Task: estimate the r²SCAN+U result for Ga2V2O7 [C2/c].
Answer: magnetic moment at the V site 0.78 μB

Task: estimate the r2SCAN result for monoclinic La3Fe2In3 [C2/m, no. 12].
Answer: single-crystal elastic constant C11 87.3 GPa, single-crystal elastic constant C12 55.2 GPa, single-crystal elastic constant C13 15.1 GPa, single-crystal elastic constant C22 101 GPa, single-crystal elastic constant C23 43.9 GPa and single-crystal elastic constant C33 83.5 GPa

Q: What does r²SCAN with HSE06 band edges give for an O vacancy defect in orthorhombic KBePO4 (potassium beryllium phosphate) [Pna2_1, no. 33] (position 4a, x/a = 0.01, y/b = 0.59, z/c = 0.01) (remark: further charges may be stable; From another starting structure this defect rearranged the whole cell, so a lower form exists, its energies are upper limits, and its levels may be wrong)?
A: The ZPL (e⁻ capture at q = +1) is 4.38 eV, the lattice reorganization energy λ (e⁻ capture, initial q = +1) is 2.11 eV, the average phonon energy ⟨ħω⟩ for electron trapping at a defect of charge +1 is 81 meV, the classical electron capture barrier for charge state +1 is 0.61 eV, the PL band maximum ħω_max for radiative capture of a CBM electron in charge state +1 is 2.27 eV and the emission linewidth at 300 K for electron capture by the +1 charge state is 1.01 eV.

Task: estimate the r²SCAN shifted to the HSE06 gap with spin–orbit coupling result for tetragonal Fr2PbCl4 [I4/mmm, no. 139].
Answer: refractive index extrapolated to infinite wavelength 1.84, optical permittivity ε_opt 3.39, refractive index at 589 nm 1.97, long-wavelength refractive-index anisotropy 0.057, refractive-index anisotropy at 589 nm 0.152 and direct absorption onset at α = 1 μm⁻¹ 2.38 eV

Q: What does PBEsol give for CrB-type vanadium monoboride [Cmcm, no. 63] ((100) biaxial strain, ε = +1.2%)?
A: The wavenumber of the lowest-lying optical phonon at the Brillouin zone centre (negative if imaginary) is 285.0 cm⁻¹.

Q: What does isotropic Eliashberg theory in r²SCAN give for hexagonal ordered Hf0.5Zr0.5CuGa [P-6m2, no. 187]?
A: The isotropic Eliashberg Tc (r2SCAN) is 0.0 K.

Q: What does r2SCAN give for cubic MgTiPtGa [F-43m, no. 216]?
A: The density of states at the Fermi level with spin-orbit coupling is 0.45 per eV per atom.

Q: What does r2SCAN give for Sc2Ni3 [Immm]?
A: The ε″ (interband, 3 eV) is 14 and the ε″ (interband, 5 eV) is 6.9.

Q: What does PBEsol give for rhombohedral potassium niobate ((11-20) biaxial strain, ε = +2%)?
A: The total (electronic + ionic) dielectric constant is 33.
Experimentally, unstrained KNbO3 (Amm2) has a static permittivity of 1000 (component relevant to r42).

Q: What does r²SCAN+rVV10 give for a (0001) slab of trigonal As2Se3 (arsenic triselenide) [P-3m1, no. 164] (terminated by Se over As, from the bulk band edges)?
A: The valence band maximum below the vacuum level is 5.3 eV.

Task: estimate the r2SCAN result for Zr3N2 [R-3m].
Answer: real part ε1 of the complex permittivity for 633 nm light -4.3 and ε″(633 nm) 17

Q: What does r²SCAN+rVV10 with HSE06 band edges give for a BiO2(111)/MgAl2Se4(0001) stack?
A: The valence band offset Ev(BiO2) − Ev(MgAl2Se4) is -1.52 eV and the conduction band offset Ec(BiO2) − Ec(MgAl2Se4) is -1.17 eV.